formula & space group & functional & cell volume [Å³] & number of formula units Z \\
\hline
CaAu₂Al & P6₃/mmc, No. 194 & r2SCAN+rVV10 & 162.9 & 2 \\